Task: estimate the r2SCAN+rVV10 result for cubic Cu3Au(110) on top of orthorhombic Ir2Si(010).
Answer: work of separation (WoS) 3.51 J m-2, minimum interfacial distance 2.32 angstrom and junction contact potential -0.714 eV

Task: estimate the r2SCAN+rVV10 result for hexagonal Zr(0001) on top of antifluorite Li2O(111) (remark: this method failed a lab check: work of separation).
Answer: work of separation (WoS) 0.900 J m-2

Task: estimate the r2SCAN+rVV10 result for Pt(111) on ZrSiO4(101) (zircon structure) (remark: this method failed a lab check: a work of adhesion's change between two substrates).
Answer: interfacial cleavage energy 1.14 J m-2, work of adhesion (capped at twice the metal surface energy) 1.14 J m-2 and Young's contact angle 117 °

Task: estimate the r2SCAN+rVV10 result for hexagonal PtSb(10-10) on top of cubic BaZrO3(100) (remark: this method failed a lab check: work of separation).
Answer: work of separation (WoS) 0.75 J m-2

Task: estimate the r2SCAN+rVV10 result for orthorhombic W2C(010) on top of L12 VRh3(111).
Answer: work of separation (WoS) 5.30 J m-2, minimum interfacial distance 2.05 angstrom and junction contact potential -0.376 eV

Q: What does r2SCAN+rVV10 give for hexagonal Si3N4(10-10) on top of hexagonal AgCoO2(0001)?
A: The work of separation (WoS) is 1.64 J m-2, the minimum interfacial distance is 2.08 angstrom and the interfacial dipole is 1.97 eV.

Q: What does r2SCAN+rVV10 give for tetragonal BaCu2O2(100) on top of orthorhombic Ta3N5(110)?
A: The work of separation (WoS) is 1.47 J m-2, the minimum interfacial distance is 1.94 angstrom and the interfacial dipole is -2.16 eV.

Q: What does r2SCAN+rVV10 give for orthorhombic Ag3Sn(100) on top of hexagonal LiO(0001) (remark: this method failed a lab check: work of separation)?
A: The work of separation (WoS) is 0.56 J m-2.

Q: What does r2SCAN+rVV10 give for Ia-3 Dy2O3(110) on Cmc21 Rb2S3(100)?
A: The work of separation (WoS) is 0.522 J m-2, the minimum interfacial distance is 2.66 angstrom and the interfacial dipole is -0.751 eV.

Task: estimate the r2SCAN+rVV10 result for cubic Laves phase YNi2(110) on top of cubic AlAs(110) (remark: this method failed a lab check: work of separation).
Answer: work of separation (WoS) 2.46 J m-2

Q: What does r2SCAN+rVV10 give for double perovskite Ca3WO6(001) on top of cubic Si(110)?
A: The work of separation (WoS) is 1.66 J m-2, the minimum interfacial distance is 1.68 angstrom and the interfacial dipole is -2.96 eV.

Q: What does r2SCAN+rVV10 give for fcc Pt(100) on top of cubic LaB6(111), fit 2?
A: The work of separation (WoS) is 3.43 J m-2, the minimum interfacial distance is 2.06 angstrom and the junction contact potential is 1.92 eV.